{"formula": "Mg3P2O8", "sg": "R-3m", "xc": "DFT-PBEsol", "volume of the conventional unit cell (hexagonal axes, Z = 3) [Å³]": 377.3, "volume per atom [Å³]": 9.675}
{"formula": "hcp La", "xc": "DFT-PBEsol", "volume of the conventional unit cell [Å³]": 69.15, "number of atoms in the cell": 2}
{"formula": "ZrSeTe", "sg": "R3m", "xc": "PBE+D3(BJ)", "volume of the conventional unit cell (hexagonal axes) [Å³]": 241.2, "number of atoms in the cell": 9}
{"formula": "ScAlO3", "sg": "R-3c", "xc": "r²SCAN+D3(BJ)", "volume of the conventional unit cell (hexagonal axes) [Å³]": 279.6, "number of formula units Z": 6}
{"formula": "BaNiPb3", "sg": "I4mm", "xc": "SevenNet-l3i5 (machine-learned potential)", "volume of the conventional unit cell [Å³]": 291.5, "number of atoms in the cell": 10}
{"formula": "Cs3Cu3As2", "sg": "R-3m", "xc": "r²SCAN+rVV10", "volume of the conventional unit cell (hexagonal axes, 24 atoms) [Å³]": 706.3}
{"formula": "SnPtS2Se2", "sg": "C2/m", "xc": "vdW-DF3-opt2", "volume of the conventional unit cell (Z = 2) [Å³]": 276.6}
{"formula": "layered Li2MnO3", "sg": "C2/m", "xc": "DFT-r2SCAN", "volume of the conventional unit cell (24 atoms) [Å³]": 196.3}
{"formula": "ordered CuTe0.5S0.5", "sg": "Cmc2_1", "xc": "DFT-PBEsol", "volume of the conventional unit cell [Å³]": 315.0, "number of atoms in the cell": 16}
{"formula": "Y4Mg3In", "sg": "R-3m", "xc": "DFT-r2SCAN", "volume of the conventional unit cell (hexagonal axes) [Å³]": 653.5, "number of formula units Z": 3}
{"formula": "MnIrZnGa", "sg": "F-43m", "xc": "DFT-r2SCAN", "volume of the conventional unit cell (Z = 4) [Å³]": 221.6}
{"formula": "CaPd2Ga2", "sg": "P4/nmm", "xc": "DFT-r2SCAN", "volume of the conventional unit cell (Z = 2) [Å³]": 186.6}
{"formula": "Mg2AsCl", "sg": "P4/mmm", "xc": "rSCAN", "volume of the conventional unit cell [Å³]": 80.35, "number of formula units Z": 1}
{"formula": "Sc4Sn3O12", "sg": "P-1", "xc": "DFT-HSE06", "volume of the conventional unit cell [Å³]": 219.5, "number of formula units Z": 1, "volume per atom [Å³]": 11.55}
{"formula": "SrLi2", "sg": "P6/mmm", "xc": "DFT-r2SCAN", "volume of the conventional unit cell [Å³]": 103.3, "number of formula units Z": 1}
{"formula": "PtPd5", "sg": "P-6m2", "xc": "r²SCAN-L", "volume of the conventional unit cell (Z = 1) [Å³]": 92.40}